Computed values

PBE+D3(BJ) predicts that WReS<sub>4</sub> (space group R3m) has a volume of the unit cell (hexagonal axes) of 310.8 Å³ and a number of formula units Z of 3.

r2SCAN meta-GGA predicts that RbCu2Cl2I (space group P21/m) has a volume of the unit cell (Z = 2) of 323.4 Å³ and a volume per atom of 26.95 Å³.

HSE06 hybrid DFT gives Ag<sub>2</sub>NiSnS<sub>4</sub> (space group Fmm2) a volume of the unit cell of 732.2 Å³ and a number of formula units Z of 4.

r2SCAN meta-GGA gives ScZr<sub>4</sub>Ti<sub>3</sub>Fe<sub>16</sub> (space group P-43m) a volume of the unit cell of 342.5 Å³ and a number of formula units Z of 1.

HSE06 hybrid DFT gives Lu<sub>2</sub>MgO<sub>4</sub> (space group Pbam) a volume of the unit cell (Z = 2) of 164.4 Å³.

SG4 gives ScCuTe<sub>2</sub> (space group R-3m) a volume of the unit cell (hexagonal axes, 12 atoms) of 275.5 Å³ and a volume per atom of 22.95 Å³.

PET-OMat-S (machine-learned potential) predicts that WMoIrPt (space group Pmmm) has a volume of the unit cell of 60.93 Å³ and a number of atoms in the cell of 4.

BEEF-vdW gives Y4Zr2C5N (space group Cm) a volume of the unit cell (24 atoms) of 359.0 Å³ and a volume per atom of 14.96 Å³.

r2SCAN meta-GGA predicts that Sr<sub>2</sub>NiRh<sub>3</sub>O<sub>8</sub> (space group R-3m) has a volume of the unit cell (hexagonal axes) of 557.8 Å³ and a number of formula units Z of 3.

PET-MAD-S 1.6+D3(BJ) (machine-learned potential) predicts that mercury telluride (HgTe) (space group P4<sub>2</sub>/mnm) has a volume of the unit cell of 296.2 Å³ and a number of atoms in the cell of 8.

SevenNet-l3i5 (machine-learned potential) predicts that Al3InPAs3 (space group Amm2) has a volume of the unit cell of 388.8 Å³ and a number of formula units Z of 2.

HSE06 hybrid DFT predicts that AlGeS (space group R-3m) has a volume of the unit cell (hexagonal axes, Z = 6) of 428.6 Å³.